Calculated properties

RbNa2CuO2 (No. 107) by r2SCANh -> computed band gap 2.9 eV
Ag2YGaGeO6 (No. 5), at 6 gigapascals by Hartree-Fock -> computed band gap 10.9 eV
Pd4TeS (No. 187), (1,1) superlattice by HSE06 -> computed band gap 0.0 eV
Sr2Pt7O18 (No. 2) by HSE06 -> computed band gap 0.6 eV